DFT results

Task: estimate the r2SCAN+rVV10 result for tetragonal CsSnIBr2 in P4/mmm.
Answer: nearest neighbours (Sn–Br) 2.89 Å, nearest neighbours (Sn–I) 3.09 Å and nearest neighbours (Cs–I) 4.09 Å

Q: What does r2SCAN+U give for orthorhombic LiNiIrO4 in Imma?
A: The nearest neighbours (Ir–O) is 1.92 Å, the nearest neighbours (Li–O) is 1.99 Å and the nearest neighbours (Ni–O) is 2.02 Å.

Task: estimate the r2SCAN result for orthorhombic Rh2VGa in Pmmn.
Answer: nearest neighbours (Rh–V) 2.54 Å and nearest neighbours (Rh–Ga) 2.62 Å

Q: What does r2SCAN give for rhombohedral LaY2Al9 in R-3m?
A: The nearest neighbours (Al–Al) is 2.71 Å, the nearest neighbours (Y–Al) is 3.19 Å and the nearest neighbours (La–Al) is 3.24 Å.

Q: What does r2SCAN+rVV10 give for triclinic C4H8N10O2 in P-1?
A: The nearest neighbours (H–N) is 1.02 Å, the nearest neighbours (C–H) is 1.08 Å, the nearest neighbours (C–O) is 1.23 Å, the nearest neighbours (N–N) is 1.25 Å and the nearest neighbours (C–N) is 1.30 Å.

Q: What does r2SCAN give for orthorhombic TaFe5 in Cmmm?
A: The nearest neighbours (Fe–Fe) is 2.43 Å and the nearest neighbours (Ta–Fe) is 2.53 Å.

Q: What does r2SCAN+rVV10 give for Ba6IrP in P-31m?
A: The nearest neighbours (Ba–Ir) is 3.03 Å and the nearest neighbours (Ba–P) is 3.13 Å.

Task: estimate the r2SCAN result for monoclinic Sc6BiSb2Se3 in C2/m.
Answer: nearest neighbours (Sc–Se) 2.75 Å, nearest neighbours (Sc–Sb) 2.89 Å and nearest neighbours (Sc–Bi) 2.95 Å